Q: What does r²SCAN give for Sr<sub>2</sub>ZrPt<sub>7</sub>Ge<sub>3</sub> (space group I-4m2)?
A: The reflectance (450 nm) is 49 %, the reflectance (550 nm) is 55 %, the reflectance (633 nm) is 57 % and the reflectance (650 nm) is 57 %.

Q: What does N12 give for Co2Au6Ni (space group Fmmm)?
A: The magnetic moment is 0.41 μB per atom.

Task: estimate the r²SCAN result for GaCr<sub>2</sub>Se<sub>4</sub> (space group Fd-3m).
Answer: unscreened plasma energy of free electrons 2.32 eV, lowest plasmon 18.78 eV, sunlight absorbed by an opaque piece 69 %, daylight through a 10 nm film 51 % and mean interband ε2 from 800 to 2500 nm 8.1

Q: What does r²SCAN give for the MgPd<sub>3</sub>Al<sub>2</sub>(103) surface (space group P4/mmm) (terminated by Pd over MgPdAl<sub>2</sub>)?
A: The surface energy is 1.35 J/m².